| formula | space group | theory | migration barrier for interstitial H along the easiest path, by HSE06 [eV] |
|---|---|---|---|
| CrTi2O6 | P-1 | a search for hops corrected in HSE06 (with a learned potential, which alone relaxed some or all structures) | 0.844 |